Formula & Space group & Functional & Result \\
\hline
Cr$_{3}$F$_{7}$ & #12 & r²SCAN+U & cell volume V (Z = 4) 522.4 Å³ \\
Ni$_{3}$FeMn$_{4}$ & #47 & SevenNet-0 (machine-learned potential) & unit cell volume 97.28 Å³; number of atoms in the cell 8; volume per atom 12.16 Å³ \\
Tc$_{2}$MnCaO$_{6}$ & #146 & DFT-HSE06 & unit cell volume (hexagonal axes, 30 atoms) 359.4 Å³ \\
NiZrP & #187 & DFT (LDA) & cell volume (3 atoms) 42.31 Å³; volume per atom 14.10 Å³ \\
Ruddlesden–Popper Ta$_{2}$SrLi$_{2}$O$_{7}$ & #139 & MACE-MPA-0+D3(BJ) (machine-learned potential) & unit cell volume (24 atoms) 288.6 Å³; volume per atom 12.03 Å³ \\
FeCoCdF$_{6}$ & #102 & r²SCAN+U & cell volume V (Z = 2) 234.0 Å³ \\
BiSr$_{4}$AsO & #107 & r²SCAN+rVV10 & unit cell volume 413.0 Å³; number of formula units Z 2; volume per atom 29.50 Å³ \\
SnAl$_{2}$Cu$_{3}$ & #38 & DFT-PBEsol & cell volume 176.8 Å³; number of atoms in the cell 12; volume per atom 14.74 Å³ \\
NiCaSiN & #129 & DFT-r2SCAN & cell volume (Z = 2) 111.3 Å³ \\
NaAgSiS3 & Cc & r²SCAN+rVV10 & unit cell volume 535.4 Å³; number of atoms in the cell 24 \\
Fe6GeSi & P-6m2 & DFT-r2SCAN & unit cell volume 95.04 Å³; number of formula units Z 1 \\
LaAlO3 & R-3 & DFT-r2SCAN & cell volume V (hexagonal axes) 374.1 Å³; number of atoms in the cell 30; volume per atom 12.47 Å³ \\
HfTi$_{2}$S$_{4}$Se$_{2}$ & #8 & r²SCAN+D3(BJ) & unit-cell volume 379.8 Å³; number of formula units Z 2 \\
ordered Cs$_{1.5}$Li$_{1.5}$As & #166 & DFT-r2SCAN & conventional cell volume (hexagonal axes) 821.3 Å³; number of atoms in the cell 24; volume per atom 34.22 Å³ \\
MgScTe2I & I-4m2 & LAK & cell volume (Z = 2) 366.6 Å³ \\
Ta & Im-3m & PET-MAD-S 1.6 (machine-learned potential) & unit cell volume (2 atoms) 36.25 Å³ \\
RuNO$_{2}$F$_{6}$ & #65 & DFT (LDA) & volume of the unit cell (Z = 2) 234.5 Å³ \\
PtSrO$_{3}$ & #74 & MACE-MPA-0 (machine-learned potential) & conventional cell volume 262.8 Å³; number of atoms in the cell 20 \\
Cu$_{2}$NiSc & #139 & DFT-r2SCAN & cell volume (8 atoms) 105.8 Å³ \\
Zr$_{3}$Ba$_{3}$O$_{8}$ & #123 & DFT-r2SCAN & cell volume V (14 atoms) 221.5 Å³ \\
AlWNb$_{2}$C$_{2}$ & #186 & PET-OMAD-S (machine-learned potential) & cell volume V 153.6 Å³; number of formula units Z 2 \\
Al$_{2}$Ga$_{3}$TlAs$_{6}$ & #156 & DFT-r2SCAN & unit cell volume 287.6 Å³; number of atoms in the cell 12 \\
Zr$_{2}$NbC & #63 & DFT-PBEsol & unit cell volume 259.2 Å³; number of formula units Z 4; volume per atom 16.20 Å³ \\
Li$_{2}$PtO$_{6}$H$_{6}$ & #5 & r²SCAN+rVV10 & conventional cell volume (30 atoms) 221.4 Å³ \\